{"formula": "Ba3Ir4In4", "sg": "I-42m, no. 121", "case": "neutral Ir-on-In antisite, 33-atom cell, from the pure elements", "xc": "PET-OMAD-S (machine-learned potential)", "energy of formation [eV]": 1.26}
{"formula": "Sn5Ge11", "sg": "P1, no. 1", "case": "neutral Ge vacancy defect (site 11 of 11), 48-atom cell, Ge-rich", "xc": "BEEF-vdW", "remark": "doubtful: it includes the strain energy of another functional's geometry", "energy of formation [eV]": -0.21}
{"formula": "HfTi2Si2", "sg": "P4/mbm", "case": "neutral Hf-on-Ti antisite, 30-atom cell, from the pure elements", "xc": "r2SCAN+SOC", "remark": "doubtful: it includes the strain energy of another functional's geometry", "energy of formation [eV]": 0.05}
{"formula": "OsTlO3", "sg": "R-3, no. 148", "case": "neutral Tl-on-Os antisite, 40-atom cell, from the pure elements", "xc": "LDA", "remark": "doubtful: it includes the strain energy of another functional's geometry", "energy of formation [eV]": 1.26}
{"formula": "Ti6TaAlC4", "sg": "P-6m2, no. 187", "case": "neutral H interstitial defect, 48-atom cell, from the pure elements", "xc": "r²SCAN", "energy of formation [eV]": -0.75}
{"formula": "Ba2Mg3F10", "sg": "C2/m, no. 12", "case": "neutral Ba vacancy defect, site 4i at 0.11 0 0.72, Ba-rich", "xc": "r²SCAN", "energy of formation [eV]": 14.66}
{"formula": "CuAlSnSe4", "sg": "Imma, no. 74", "case": "neutral Se vacancy defect (next to 2 Al, 1 Cu and 1 Sn), 28-atom cell, from the pure elements", "xc": "LDA", "remark": "doubtful: it includes the strain energy of another functional's geometry", "energy of formation [eV]": 1.74}
{"formula": "SnGeBi2Te5", "sg": "R3m, no. 160", "case": "neutral Bi vacancy defect (site 2 of 2), 36-atom cell, from the pure elements", "xc": "LDA", "remark": "doubtful: it includes the strain energy of another functional's geometry", "energy of formation [eV]": 2.00}